According to DFT-r2SCAN, Ga on La's site in amorphous La2O3 (mean over sites, Fermi level at the valence band's top, against α-Ga and double hcp La) (remark: the same calculation in HSE06 failed its lab check; a learned potential made the glass) has a ΔEf (charge state +1) of 3.10 eV, a ΔEf (charge state 0) of 3.34 eV, a ΔEf (charge state -1) of 6.68 eV and a ΔEf (charge state -2) of 8.95 eV.
At the DFT-r2SCAN level, bismuth substituting for hafnium in non-crystalline O66.67Hf16.67Si16.67 (site-averaged, EF at the VBM, relative to rhombohedral Bi and hcp Hf) (remark: the same calculation in HSE06 failed its lab check; a learned potential made the glass) shows a ΔEf (charge state +1) of 7.79 eV, a ΔEf (charge state 0) of 8.43 eV, a ΔEf (charge state -1) of 8.94 eV and a ΔEf (charge state -2) of 13.28 eV.
At the CCSD(T) embedded in RPA+ level, a neutral vacancy on the oxygen sublattice (on the site with bonds of Zr 2.03, Hf 2.13, Zr 2.16 Å) in ordered ferroelectric Hf0.5Zr0.5O2 (q = 0) (remark: this method missed its lab check) shows a formation energy relative to ½ O2(g) of 7.00 eV.
According to DFT-HSE06, a vacancy on the oxygen site in non-crystalline O62.5Al25Hf12.5 (averaged over sites, EF = E_VBM, relative to O2 molecules) (remark: this method failed its lab check; a learned potential made the glass) has a ΔEf (charge state +2) of -2.35 eV, a ΔEf (charge state +1) of 2.00 eV, a ΔEf (charge state 0) of 6.18 eV, a ΔEf (charge state -1) of 11.34 eV and a ΔEf (charge state -2) of 16.64 eV.
At the DFT-r2SCAN level, the hydrogen interstitial in non-crystalline O66.67Zr33.33 (averaged over sites, EF = E_VBM, relative to H2 molecules) (remark: the same calculation in HSE06 failed its lab check; a learned potential made the glass) shows a ΔEf (charge state +1) of -2.52 eV, a ΔEf (charge state 0) of 1.15 eV and a ΔEf (charge state -1) of 3.53 eV.
According to DFT-r2SCAN, beryllium substituting for yttrium in non-crystalline O60Y40 (site-averaged, EF at VBM, referenced to hcp Be and hcp Y) (remark: the same calculation in HSE06 failed its lab check; a learned potential made the glass) has a ΔEf (charge state 0) of 5.31 eV and a ΔEf (charge state -1) of 5.64 eV.
At the DFT-r2SCAN level, nitrogen substituting for oxygen in non-crystalline O60La20Al20 (average over sites, Fermi level at the valence band maximum, referenced to the N2 and O2 molecules) (remark: the same calculation in HSE06 failed its lab check; a learned potential made the glass) shows a ΔEf (charge state +1) of 4.35 eV, a ΔEf (charge state 0) of 5.40 eV and a ΔEf (charge state -1) of 6.64 eV.
At the DFT-HSE06 level, a Frenkel defect on the Cl sublattice of fluorite-type strontium chloride shows an energy of formation as dissociated, fully charged defects of 2.02 eV.